DFT results

monoclinic C$_{14}$H$_{11}$NO in P2$_{1}$, monoclinic; r2SCAN+rVV10; m$_{e}$* along b: 1.5 m_e; electron effective mass along a: 9.0 m_e